First-principles data

With r2SCAN, we obtain for La₃Ir₂In₃ in P6̄2m an incompressibility of 76 GPa.